At the r²SCAN level, BiPt5Pd in No. 123 shows a plasma frequency of 5.57 eV, a rms Fermi velocity of 4.91 ×10⁵ m/s, a resistivity times mean free path of 9.21 ×10⁻¹⁶ Ω m², a lowest plasma frequency of 4.92 eV, a highest plasma frequency of 5.86 eV and a resistivity times mean free path along best axis of 8.13 ×10⁻¹⁶ Ω m².
According to r²SCAN, FeZrHf2 in No. 63 has a plasma frequency of 2.59 eV, a rms Fermi velocity of 2.30 ×10⁵ m/s, a resistivity times mean free path of 18.3 ×10⁻¹⁶ Ω m², a lowest plasma frequency of 1.77 eV, a highest plasma frequency of 3.70 eV and a resistivity times mean free path along best axis of 10.0 ×10⁻¹⁶ Ω m².
At the r2SCAN+rVV10 level, HfTe2 in No. 186 shows a plasma frequency of 1.03 eV, a rms Fermi velocity of 2.96 ×10⁵ m/s, a resistivity times mean free path of 163 ×10⁻¹⁶ Ω m², a lowest plasma frequency of 0.27 eV, a highest plasma frequency of 1.24 eV and a resistivity times mean free path along best axis of 112 ×10⁻¹⁶ Ω m².
At the r²SCAN level, Ga2InAu6 in No. 15 shows a plasma frequency of 5.85 eV, a rms Fermi velocity of 9.54 ×10⁵ m/s, a resistivity times mean free path of 14.6 ×10⁻¹⁶ Ω m², a lowest plasma frequency of 5.25 eV, a highest plasma frequency of 6.65 eV and a resistivity times mean free path along best axis of 11.9 ×10⁻¹⁶ Ω m².
According to r²SCAN, Zn2Pd3Sr2 in No. 12 has a plasma frequency of 4.62 eV, a rms Fermi velocity of 6.56 ×10⁵ m/s, a resistivity times mean free path of 15.8 ×10⁻¹⁶ Ω m², a lowest plasma frequency of 3.53 eV, a highest plasma frequency of 5.31 eV and a resistivity times mean free path along best axis of 12.8 ×10⁻¹⁶ Ω m².
At the r²SCAN level, Ti2Y2LiO5S2 in No. 71 shows a plasma frequency of 1.95 eV, a rms Fermi velocity of 3.82 ×10⁵ m/s, a resistivity times mean free path of 50.8 ×10⁻¹⁶ Ω m², a lowest plasma frequency of 0.28 eV, a highest plasma frequency of 2.83 eV and a resistivity times mean free path along best axis of 24.8 ×10⁻¹⁶ Ω m².
According to r²SCAN, Sc2ZrAl5 in I4/mmm has a plasma frequency of 3.55 eV, a rms Fermi velocity of 4.88 ×10⁵ m/s, a resistivity times mean free path of 20.6 ×10⁻¹⁶ Ω m², a lowest plasma frequency of 2.58 eV, a highest plasma frequency of 3.95 eV and a resistivity times mean free path along best axis of 17.5 ×10⁻¹⁶ Ω m².
At the r²SCAN level, Cd3YCs2F12 in No. 166 shows a plasma frequency of 1.12 eV, a rms Fermi velocity of 1.90 ×10⁵ m/s, a resistivity times mean free path of 77.5 ×10⁻¹⁶ Ω m², a lowest plasma frequency of 0.14 eV, a highest plasma frequency of 1.37 eV and a resistivity times mean free path along best axis of 52.2 ×10⁻¹⁶ Ω m².
According to r2SCAN+rVV10, La4SnAs2 in I-42d has a plasma frequency of 1.83 eV, a rms Fermi velocity of 2.05 ×10⁵ m/s, a resistivity times mean free path of 32.5 ×10⁻¹⁶ Ω m², a lowest plasma frequency of 1.69 eV, a highest plasma frequency of 2.07 eV and a resistivity times mean free path along best axis of 26.6 ×10⁻¹⁶ Ω m².
According to r²SCAN, PuPO in No. 63 has a plasma frequency of 3.16 eV, a rms Fermi velocity of 2.95 ×10⁵ m/s, a resistivity times mean free path of 23.4 ×10⁻¹⁶ Ω m², a lowest plasma frequency of 1.26 eV, a highest plasma frequency of 4.89 eV and a resistivity times mean free path along best axis of 13.6 ×10⁻¹⁶ Ω m².
According to r²SCAN, Pt2FeW in No. 47 has a plasma frequency of 4.46 eV, a rms Fermi velocity of 4.51 ×10⁵ m/s, a resistivity times mean free path of 12.2 ×10⁻¹⁶ Ω m², a lowest plasma frequency of 2.87 eV, a highest plasma frequency of 5.61 eV and a resistivity times mean free path along best axis of 8.74 ×10⁻¹⁶ Ω m².
At the r²SCAN level, NiW2B2 in No. 127 shows a plasma frequency of 4.48 eV, a rms Fermi velocity of 4.84 ×10⁵ m/s, a resistivity times mean free path of 12.3 ×10⁻¹⁶ Ω m², a lowest plasma frequency of 4.30 eV, a highest plasma frequency of 4.57 eV and a resistivity times mean free path along best axis of 11.9 ×10⁻¹⁶ Ω m².
According to r²SCAN, MoPt2 in Immm has a plasma frequency of 6.00 eV, a rms Fermi velocity of 5.91 ×10⁵ m/s, a resistivity times mean free path of 8.55 ×10⁻¹⁶ Ω m², a lowest plasma frequency of 4.36 eV, a highest plasma frequency of 7.92 eV and a resistivity times mean free path along best axis of 5.18 ×10⁻¹⁶ Ω m².
At the r²SCAN level, Zn2Nb3N in No. 213 shows a plasma frequency of 1.71 eV, a rms Fermi velocity of 2.82 ×10⁵ m/s and a resistivity times mean free path of 49.4 ×10⁻¹⁶ Ω m².
At the r²SCAN level, RhSc2GeSi in No. 12 shows a plasma frequency of 2.56 eV, a rms Fermi velocity of 3.00 ×10⁵ m/s, a resistivity times mean free path of 23.9 ×10⁻¹⁶ Ω m², a lowest plasma frequency of 2.13 eV, a highest plasma frequency of 2.78 eV and a resistivity times mean free path along best axis of 20.3 ×10⁻¹⁶ Ω m².
At the r²SCAN level, Al2PdLa in No. 63 shows a plasma frequency of 3.92 eV, a rms Fermi velocity of 4.12 ×10⁵ m/s, a resistivity times mean free path of 14.0 ×10⁻¹⁶ Ω m², a lowest plasma frequency of 2.70 eV, a highest plasma frequency of 4.65 eV and a resistivity times mean free path along best axis of 10.2 ×10⁻¹⁶ Ω m².
According to r²SCAN, Cu2RhLa in No. 59 has a plasma frequency of 4.06 eV, a rms Fermi velocity of 5.10 ×10⁵ m/s, a resistivity times mean free path of 16.1 ×10⁻¹⁶ Ω m², a lowest plasma frequency of 3.99 eV, a highest plasma frequency of 4.11 eV and a resistivity times mean free path along best axis of 15.8 ×10⁻¹⁶ Ω m².
At the r²SCAN level, Sc4P3S in Pm-3m shows a plasma frequency of 3.97 eV, a rms Fermi velocity of 7.30 ×10⁵ m/s and a resistivity times mean free path of 22.9 ×10⁻¹⁶ Ω m².
At the r²SCAN level, Zr2Cr4Al3C3 in C2/c shows a plasma frequency of 1.71 eV, a rms Fermi velocity of 1.76 ×10⁵ m/s, a resistivity times mean free path of 33.1 ×10⁻¹⁶ Ω m², a lowest plasma frequency of 1.21 eV, a highest plasma frequency of 1.92 eV and a resistivity times mean free path along best axis of 26.7 ×10⁻¹⁶ Ω m².
At the r²SCAN level, Ga3AuMg4 in No. 123 shows a plasma frequency of 8.68 eV, a rms Fermi velocity of 13.0 ×10⁵ m/s, a resistivity times mean free path of 8.99 ×10⁻¹⁶ Ω m², a lowest plasma frequency of 8.64 eV, a highest plasma frequency of 8.74 eV and a resistivity times mean free path along best axis of 8.88 ×10⁻¹⁶ Ω m².
According to r²SCAN, MoCrSi4 in C2/m has a plasma frequency of 1.69 eV, a rms Fermi velocity of 4.45 ×10⁵ m/s, a resistivity times mean free path of 78.8 ×10⁻¹⁶ Ω m², a lowest plasma frequency of 1.52 eV, a highest plasma frequency of 1.98 eV and a resistivity times mean free path along best axis of 72.1 ×10⁻¹⁶ Ω m².
At the r²SCAN level, Zr2CN in No. 15 shows a plasma frequency of 5.74 eV, a rms Fermi velocity of 8.30 ×10⁵ m/s, a resistivity times mean free path of 12.8 ×10⁻¹⁶ Ω m², a lowest plasma frequency of 5.34 eV, a highest plasma frequency of 5.98 eV and a resistivity times mean free path along best axis of 12.2 ×10⁻¹⁶ Ω m².
At the r²SCAN level, SnCu4Sr2Sb3 in No. 115 shows a plasma frequency of 3.31 eV, a rms Fermi velocity of 5.17 ×10⁵ m/s, a resistivity times mean free path of 25.6 ×10⁻¹⁶ Ω m², a lowest plasma frequency of 2.31 eV, a highest plasma frequency of 3.71 eV and a resistivity times mean free path along best axis of 21.2 ×10⁻¹⁶ Ω m².
According to r²SCAN, Mg2Pd4Pt2P in I4/mmm has a plasma frequency of 3.90 eV, a rms Fermi velocity of 4.88 ×10⁵ m/s, a resistivity times mean free path of 17.1 ×10⁻¹⁶ Ω m², a lowest plasma frequency of 3.78 eV, a highest plasma frequency of 3.97 eV and a resistivity times mean free path along best axis of 17.1 ×10⁻¹⁶ Ω m².